First-principles data

MACE-MPA-0 (machine-learned potential) predicts that tetragonal Co2La2GeSi (P4mm) has a G_VRH of 32.27 GPa, a polycrystalline Young's modulus (Hill) of 79.95 GPa, a C11 of 127.9 GPa, a C12 of 29.77 GPa, a C13 of 27.95 GPa and a C33 of 60.47 GPa.
r2SCAN+SOC gives AuCu4Sn3 (Pmm2) (remark: doubtful: it includes the strain energy of another functional's geometry) an enthalpy of formation of 0.06 eV per atom.
HSE06 gives O on N's site in BN (F-43m) a metastable (+/0) donor level above the valence band of 5.42 eV, a metastable donor ionization energy (+/0) of 0.37 eV, a metastable acceptor ionization energy (0/−) of 5.40 eV and a metastable (0/−) acceptor level below the conduction band of 0.39 eV.
r2SCAN+U predicts that rhombohedral NpIn2CsCl6 (R3) has a shortest Np–Cl distance of 2.73 Å, a shortest In–Cl distance of 3.00 Å and a shortest Cs–Cl distance of 3.40 Å.
r2SCAN with HSE06 band edges predicts that the point defect Vac_{O} in tetragonal TiZrPb2O6 (P4mm) (Wyckoff position 4d (0.26, 0.26, 0.35), growth conditions most favorable for the defect) (remark: further charges may be stable) has a ΔE_f(q = +2) with the Fermi energy at the VBM of -3.27 eV, a ΔE_f(q = +1) with the Fermi energy at the VBM of -0.35 eV and a ΔE_f(q = 0) with the Fermi energy at the VBM of 2.85 eV.
r2SCAN+rVV10 with HSE06 band edges predicts that monoclinic NbAs2 (001) on top of cubic La2O3 (110) (remark: this method failed a lab check: a barrier's change between two metals on one substrate) has a φ_Bn of 1.46 eV and a φ_Bp of 3.45 eV.
r2SCAN gives tetragonal Al4Si (I4/m) (remark: metallic, and in good metals electrons carry most of the heat) an electronic thermal conductivity κ_e at 300 K estimated using the Wiedemann-Franz law of 140 W/(m·K), a bulk modulus divided by modulus of rigidity of 3.37, a longitudinal sound velocity v_L of 6.60 km s⁻¹, a transverse elastic wave velocity v_t of 3.04 km s⁻¹, a v_m of 3.43 km s⁻¹, a Debye temperature (Θ_D) of 410 K and a κ_ph,min of 1.1 W/(m·K).
r2SCAN gives monoclinic Ti6CrS12 (C2/m) an elastic stiffness C44 of 58.9 GPa, an elastic stiffness C55 of 41.4 GPa, an elastic stiffness C66 of 34.2 GPa, an elastic stiffness C15 of -11.5 GPa, an elastic stiffness C25 of -2.6 GPa and an elastic stiffness C35 of -27.5 GPa.
r2SCAN predicts that Hf2NbSn (P4/mmm) has a ρλ along the worst axis of 14.8 ×10⁻¹⁶ Ω m².
HSE06 predicts that tetragonal Pt2YMg (P4/mmm) has a lowest ω_opt(Γ) (< 0 if imaginary) of 97.08 cm-1.
r2SCAN gives Mn2RhZn (F-43m) a 3d-projected local density of states at the Fermi level per eV per manganese atom of 0.44, a 4d-projected local density of states at the Fermi level per eV per rhodium atom of 0.31 and a 3d-projected local density of states at the Fermi level per eV per zinc atom of 0.009.
r2SCAN gives tetragonal InCu2Yb2 (P4/mbm) a 5d orbital population per Yb atom (occupied states) of 2.0, a normalized first moment of the occupied Yb 5d projected density of states about E_F of -2.72 eV, a 4f orbital population per Yb atom (occupied states) of 13.7, a normalized first moment of the occupied Yb 4f projected density of states about E_F of -0.34 eV, a 3d orbital population per Cu atom (occupied states) of 9.7 and a normalized first moment of the occupied Cu 3d projected density of states about E_F of -3.24 eV.